First-principles data

| compound | space group | theory | result |
|---|---|---|---|
| Ni2PtAl3 | No. 164 | r²SCAN | nearest neighbours (Ni–Al) 2.44 Å; nearest neighbours (Pt–Al) 2.55 Å |
| HfNb2Al | No. 123 | r²SCAN | nearest neighbours (Hf–Al) 2.83 Å; nearest neighbours (Nb–Nb) 2.83 Å |
| LiZnSb | F-43m | r²SCAN | nearest neighbours (Li–Sb) 2.75 Å; nearest neighbours (Zn–Sb) 2.75 Å |
| Cu3Ag4 | No. 107 | r²SCAN | nearest neighbours (Cu–Cu) 2.46 Å; nearest neighbours (Cu–Ag) 2.69 Å; nearest neighbours (Ag–Ag) 2.84 Å |
| kaliochalcite (KCu2H3S2O10) | - | r2SCAN+U | nearest neighbours (H–O) 0.98 Å; nearest neighbours (S–O) 1.45 Å; nearest neighbours (Cu–O) 1.96 Å; nearest neighbours (K–O) 2.74 Å |
| Ti4GeSe8 | No. 166 | r²SCAN | nearest neighbours (Ti–Se) 2.56 Å; nearest neighbours (Ge–Se) 2.72 Å |
| copper germanium sulfide | No. 36 | r²SCAN | nearest neighbours (Ge–S) 2.21 Å; nearest neighbours (Cu–S) 2.28 Å |
| Y3NbPt12 | No. 123 | r²SCAN | nearest neighbours (Nb–Pt) 2.76 Å; nearest neighbours (Pt–Pt) 2.76 Å; nearest neighbours (Y–Pt) 2.86 Å |
| Sr3Pd7Ga2 | No. 166 | r²SCAN | nearest neighbours (Pd–Ga) 2.51 Å; nearest neighbours (Pd–Pd) 2.80 Å; nearest neighbours (Sr–Ga) 3.27 Å; nearest neighbours (Sr–Pd) 3.27 Å |
| Ni5Ir2GaSi2 | P4/mbm | r²SCAN | nearest neighbours (Ni–Si) 2.31 Å; nearest neighbours (Ir–Si) 2.35 Å; nearest neighbours (Ni–Ga) 2.51 Å |
| Ti6Ga3Al | No. 11 | r²SCAN | nearest neighbours (Ti–Ga) 2.63 Å; nearest neighbours (Ti–Ti) 2.67 Å; nearest neighbours (Ti–Al) 2.68 Å |
| ThNiAl | No. 189 | r²SCAN | nearest neighbours (Ni–Al) 2.59 Å; nearest neighbours (Th–Ni) 2.92 Å |
| Rb3Pa2PuTe6 | C2/m | r2SCAN+rVV10 | nearest neighbours (Pa–Te) 3.14 Å; nearest neighbours (Pu–Te) 3.21 Å; nearest neighbours (Rb–Te) 3.59 Å |
| Cr2RhIr | No. 65 | r²SCAN | nearest neighbours (Cr–Ir) 2.66 Å; nearest neighbours (Cr–Rh) 2.66 Å |
| LuCrO4 | I4122 | r2SCAN+U | nearest neighbours (Cr–O) 1.69 Å; nearest neighbours (Lu–O) 2.25 Å |
| Sn3PoSe8 | R-3m | r2SCAN+rVV10 | nearest neighbours (Sn–Se) 2.72 Å; nearest neighbours (Po–Se) 2.85 Å |
| CaAg2SiTe4 | I-42m | r2SCAN+rVV10 | nearest neighbours (Si–Te) 2.51 Å; nearest neighbours (Ag–Te) 2.78 Å; nearest neighbours (Ca–Te) 3.11 Å |
| YNiRuP2 | No. 119 | r²SCAN | nearest neighbours (P–P) 2.32 Å; nearest neighbours (Ni–P) 2.33 Å; nearest neighbours (Ru–P) 2.33 Å; nearest neighbours (Y–P) 2.99 Å |
| PdAgAu | C2 | r²SCAN | nearest neighbours (Ag–Au) 2.84 Å; nearest neighbours (Pd–Au) 2.84 Å |
| PdAu6In | No. 38 | r²SCAN | nearest neighbours (Au–Au) 2.83 Å; nearest neighbours (Pd–In) 2.87 Å |
| Mn3RuIr12 | P4/mmm | r²SCAN | nearest neighbours (Ir–Ir) 2.69 Å; nearest neighbours (Mn–Ir) 2.69 Å; nearest neighbours (Ru–Ir) 2.69 Å |
| Ag6Ga | R-3m | r²SCAN | nearest neighbours (Ag–Ag) 2.77 Å; nearest neighbours (Ag–Ga) 2.77 Å |
| Sc11Ir4 | No. 225 | r²SCAN | nearest neighbours (Sc–Ir) 2.64 Å |
| AgAl5Se8 | P-42m | r2SCAN+rVV10 | nearest neighbours (Al–Se) 2.36 Å; nearest neighbours (Ag–Se) 2.62 Å |